{"compound": "Li₆O(AsO₄)Br", "space_group": "F4̄3m, No. 216", "method": "diffusion Monte Carlo on cohesion (with LDA's fixed nodes)", "DMC cohesive energy [eV per atom]": 4.20}
{"compound": "ordered K₀.₁₂₅Na₀.₈₇₅AlSiO₄", "space_group": "P1, No. 1", "method": "diffusion Monte Carlo on cohesion (with LDA's fixed nodes)", "DMC cohesive energy [eV per atom]": 5.97}
{"compound": "SrCa₂Sb₂", "space_group": "P3̄m1, No. 164", "method": "diffusion Monte Carlo on cohesion (with LDA's fixed nodes)", "DMC cohesive energy [eV per atom]": 3.31}
{"compound": "chalcopyrite lithium aluminum telluride", "method": "diffusion Monte Carlo on cohesion (with LDA's fixed nodes)", "DMC cohesive energy [eV per atom]": 3.42}
{"compound": "CsSrI3", "space_group": "Pnma", "method": "diffusion Monte Carlo on cohesion (with LDA's fixed nodes)", "DMC cohesive energy [eV per atom]": 3.24}
{"compound": "Ba₅SiO₄Cl₆", "space_group": "C2/c, No. 15", "method": "diffusion Monte Carlo on cohesion (with LDA's fixed nodes)", "DMC cohesive energy [eV per atom]": 5.16}